Calculations on Cd1 Hg1 S1 Te1 (#8) (shear strain of +2.4% between the [010] and [001] directions) with PET-OMAD-S (machine-learned potential) yield a lowest optical phonon frequency at Γ (imaginary shown as negative) of 19.84 cm-1. With r2SCAN, we obtain for YZn8 (I4/mmm) a real permittivity ε′ at 633 nm of -24 and an imaginary part of the dielectric constant at a wavelength of 633 nm of 27. With r2SCAN, we obtain for Al3 Cu1 La1 (#107) a real permittivity ε′ at 633 nm of -1.5 and an imaginary part of the dielectric constant at a wavelength of 633 nm of 26. With r2SCAN+rVV10 with HSE06 band edges, we obtain for a F(S) center in C1 Cs1 N1 S1 (#62) a 0–0 transition energy for electron capture starting from charge state 0 of 3.38 eV, a lattice relaxation energy for electron capture by the 0 charge state of 2.23 eV, an avg. phonon energy (e⁻ capture at q = 0) of 50 meV, a classical NMP barrier (e⁻ capture, initial charge state 0) of 0.15 eV, an Eem (radiative e⁻ capture, initial charge 0) of 1.15 eV and a photoluminescence linewidth at 300 K for recombination of a conduction-band electron with the defect in charge state 0 of 0.91 eV.